Simulation summary

Formula	Symmetry	Theory	Energy above hull [meV/atom]	Cohesive energy [eV/atom]	States at Fermi level [per eV per atom]	Unenhanced Sommerfeld coefficient [mJ/(mol K²)]	Density [g/cm³]
Ag3Se2	C2/m	r2SCAN meta-GGA	54	2.80	0.61	7.20	7.85
Pd5RhCa6	#65	r2SCAN meta-GGA	37	3.80	0.34	9.7	5.73